Simulation summary

When BaSrSn (Pnma, no. 62) is calculated with DFT-r2SCAN (remark: without LO-TO splitting), the highest zone-center phonon is 126 cm⁻¹.
We ran MACE-MPA-0 (machine-learned potential) on ThCr2Si2-type SrCo$_{2}$Si$_{2}$ (+1% (001) biaxial strain) (remark: without LO-TO splitting) and found that its highest zone-center phonon is 322 cm⁻¹.
We ran DFT-r2SCAN on In$_{3}$Al$_{2}$N$_{4}$As (R3m, no. 160) (-3% (10$\bar{1}$0) biaxial strain, out-of-plane dimension fixed) (remark: without LO-TO splitting) and found that its highest zone-center phonon is 788 cm⁻¹.
We ran DFT-r2SCAN on Co2AlSi2 (P-3m1) (remark: without LO-TO splitting) and found that its highest zone-center phonon is 441 cm⁻¹.
When Sc$_{4}$Rh$_{2}$AuCu (R$\bar{3}$m, no. 166) is calculated with DFT-PBEsol (remark: without LO-TO splitting), the highest zone-center phonon is 254 cm⁻¹.
When Ba$_{2}$MgAu$_{6}$Al (R$\bar{3}$m, no. 166) is calculated with DFT-PBEsol (remark: without LO-TO splitting), the highest zone-center phonon is 362 cm⁻¹.
We ran r2SCAN+U+rVV10 on FeSn$_{2}$(BO$_{3}$)$_{2}$ (C2/m, no. 12) (remark: without LO-TO splitting) and found that its highest zone-center phonon is 1295 cm⁻¹.
We ran PET-OMAD-S (machine-learned potential) on Ba2IrCu (R3m) (+1.5% biaxial strain in the (0001) plane) (remark: without LO-TO splitting) and found that its highest zone-center phonon is 175 cm⁻¹.